{"compound": "tetragonal Hg-1223", "space_group": "No. 123", "system": "evaluated at temperature T = 600 K", "method": "r2SCAN", "wavenumber below which vibrational modes carry 50% of the heat current [cm-1]": 119, "wavenumber below which vibrational modes carry 90% of the heat current [cm-1]": 425}
{"compound": "amorphous silicon aluminum boron oxynitride (Al/(Si+Al+B) = 0.19, B/(Si+Al+B) = 0.09, N/(N+O) = 0.65)", "method": "r2SCAN", "remark": "a learned potential made the glass", "static dielectric constant ε0": 7.349}
{"compound": "YPd5Cd2", "space_group": "I4/mmm", "method": "r2SCAN", "magnetization M [μB per atom]": 0.00}
{"compound": "rhombohedral Ca2AsI(10-14) deposited on cubic Si(100), fit 2", "method": "r2SCAN+rVV10", "d_min (film–substrate) [Å]": 2.40, "interfacial dipole [eV]": -1.39}
{"compound": "orthorhombic MgCd2Pd3Zn2", "space_group": "No. 71", "method": "PET-MAD-S 1.6 (machine-learned potential)", "polycrystalline transverse sound velocity [km s⁻¹]": 1.979, "elastic-constant Debye temperature TD [K]": 262.4}
{"compound": "trigonal BaPtWO6", "space_group": "No. 149", "method": "r2SCAN", "mean net atomic charge of Ba from Bader analysis [e]": 1.72, "mean net atomic charge of Pt from Bader analysis [e]": 1.64, "mean net atomic charge of W from Bader analysis [e]": 3.11, "mean net atomic charge of O from Bader analysis [e]": -1.08}
{"compound": "orthorhombic Na2CaMgBi2", "space_group": "No. 26", "method": "r2SCAN+rVV10", "Bi 6s electron count per atom (filled states)": 1.8, "DOS-weighted average of E − E_VBM over occupied Bi 6s states [eV]": -10.32, "Bi 6p electron count per atom (filled states)": 4.8, "DOS-weighted average of E − E_VBM over occupied Bi 6p states [eV]": -1.71}
{"compound": "orthorhombic SrCuMnTe3", "space_group": "No. 63", "method": "r2SCAN+rVV10", "density of states at the Fermi level with spin-orbit coupling [per eV per atom]": 0.42}
{"compound": "tetragonal ZrCo2Zn", "space_group": "No. 123", "method": "r2SCAN", "unscreened plasma energy of the conduction electrons [eV]": 1.44, "minimum unscreened plasma energy over polarizations [eV]": 1.37, "position of the lowest plasmon resonance [eV]": 15.35, "solar-weighted absorptance of an optically thick sample [%]": 43, "VLT (10 nm film) [%]": 17, "hyperbolic bandwidth [eV]": 0.00}
{"compound": "triclinic C16H10CuF6N2O2", "space_group": "No. 2", "method": "r2SCAN+rVV10", "C 2p electron count per atom (filled states)": 2.6, "DOS-weighted average of E − E_VBM over occupied C 2p states [eV]": -5.84, "O 2p electron count per atom (filled states)": 4.7, "DOS-weighted average of E − E_VBM over occupied O 2p states [eV]": -4.53, "F 2p electron count per atom (filled states)": 5.1, "DOS-weighted average of E − E_VBM over occupied F 2p states [eV]": -6.78}
{"compound": "rhombohedral bismuth trichloride", "space_group": "No. 167", "method": "r2SCAN", "enthalpy of formation [eV/atom]": -1.14, "experiment": "BiCl3 (phase not stated): formation enthalpy = -379.1 kJ/mol (298 K)"}
{"compound": "rhombohedral LiLuS2", "space_group": "No. 166", "system": "-4.5% biaxial strain parallel to (0001), zero out-of-plane strain", "method": "HSE06+BSE", "remark": "doubtful", "lowest direct exciton binding energy [eV]": 0.410, "E_opt (first bright exciton) [eV]": 3.371, "589 nm refractive index with excitonic contributions included": 2.759}